Simulation summary

## Nd10OSe14 (space group I41/acd)
SCAN results
volume of the unit cell: 5114 Å³
number of formula units Z: 8
volume per atom: 25.57 Å³

## Na₄BaBr₆ (space group Cmcm)
r2SCAN+rVV10 results
unit cell volume: 1247 Å³
number of atoms in the cell: 44
volume per atom: 28.33 Å³

## Cr₂AsO₆ (space group P4₂/mnm)
r2SCAN+U results
cell volume (18 atoms): 170.5 Å³

## BaYTe₂F (space group P4/mmm)
DFT (PBEsol) results
cell volume V (Z = 1): 153.9 Å³

## Zr₂NbV₂Re (space group C2/m)
DFT (PBEsol) results
unit-cell volume (12 atoms): 205.4 Å³
volume per atom: 17.12 Å³

## Y₂PdMn₃In₄ (space group P4̄m2)
PET-OMat-S (machine-learned potential) results
unit-cell volume (Z = 1): 221.1 Å³

## In₂Ga₂AsSb₂P (space group Pm)
hybrid DFT (HSE06) results
unit cell volume (8 atoms): 222.0 Å³

## ZrAg₅Sn₂ (space group Pmm2)
MACE-MPA-0 (machine-learned potential) results
cell volume V (8 atoms): 158.2 Å³